DFT results

* V6CoAs [Pm-3]: r2SCAN avg. spin mag. moment per Co (own + induced) 2.23 Bohr magnetons
* PrBS3 [Pna21]: r2SCAN maximum Pockels coefficient r_max 4.76 pm/V, largest EO figure of merit n³r 74.9 pm/V, maximum n³r/ε with ε along the applied field 4.83 pm/V
* Sb8S3 [R-3m]: r²SCAN+rVV10 density of states at the Fermi level 0.053 per eV per atom
* NaCO2Cl [C2/m]: HSE06 calculated min. direct gap 6.09 eV, calculated band gap with SOC 6.04 eV
* Ti2TaNbC4 [P2/m]: r2SCAN absorption cross section per unit volume of a small sphere in water from 400 to 700 nm 11 μm²/μm³, absorption cross section per unit volume of a small sphere in water from 700 to 1350 nm 12 μm²/μm³
* CrHfNbO6 [P42nm]: r²SCAN+U and HSE06 longitudinal piezoelectric e constant maximised over direction 0.40 C/m², highest longitudinal piezoelectric charge constant d 1.2 pC/N, largest piezoelectric shear constant d 2.3 pC/N, absolute hydrostatic piezoelectric constant dh 1.6 pC/N, longitudinal piezoelectric g constant maximised over direction 4.8 mV m/N, highest electromechanical coupling constant K² (thickness mode) 0.2 %
* Mg2SiO4 [I-42d]: r2SCAN linear pressure coefficient of Eg 183 meV/GPa, calculated derivative of the band gap with respect to ln V -10.6 eV, calculated slope of the minimum direct gap vs. ln(V/V0) -12.6 eV, bulk modulus (K) 57.9 GPa [measured: Mg2SiO4 (olivine): bulk modulus = 128 GPa (isothermal)]
* ordered ZrS1.5Se0.5 [Pmn2_1], 2D sheet, layer number N = 1: rVV10 cleavage energy Ecl 0.35 J m-2
* HgGe2Bi2 [P-1]: r²SCAN+rVV10 volumetric mass density 8.68 g/cm³, energy above the convex hull of competing phases 40 meV atom⁻¹, cohesive energy 2.75 eV atom⁻¹, Fermi-level density of states 0.06 per eV per atom
* BaSr4Au2O8 [I4/mmm], at 300 K: r2SCAN phonon thermal conductivity along the a axis 3.8 W/m·K, lattice thermal conductivity along the b axis 3.8 W/m·K, lattice thermal conductivity κl in the c direction 4.6 W/m·K
* amorphous silicon phosphorus potassium oxide (P/(Si+P+K) = 0.3, K/(Si+P+K) = 0.2): r²SCAN+rVV10 (remark: a learned potential made the glass) phonon heat capacity Cv(100 K) in the harmonic approximation 0.306 kJ/(kg K), phonon heat capacity Cv(150 K) in the harmonic approximation 0.443 kJ/(kg K), phonon heat capacity Cv(200 K) in the harmonic approximation 0.556 kJ/(kg K), phonon heat capacity Cv(250 K) in the harmonic approximation 0.650 kJ/(kg K), phonon heat capacity Cv(300 K) in the harmonic approximation 0.728 kJ/(kg K), phonon heat capacity Cv(400 K) in the harmonic approximation 0.848 kJ/(kg K)
* MnTeI [Pmmn]: r²SCAN+rVV10 net spin moment 1.33 μB per atom